{"compound": "CdZn4Se5", "space_group": "R3m", "system": "-2.25% biaxial strain in the (0001) plane, other dimensions held", "method": "DFT (r2SCAN)", "lowest optical phonon at the zone centre (negative if imaginary) [cm⁻¹]": 28.11}
{"compound": "WOI4", "space_group": "I4/m, tetragonal", "method": "r²SCAN+rVV10", "lowest optical phonon at the zone centre (negative if imaginary) [cm⁻¹]": 33.21}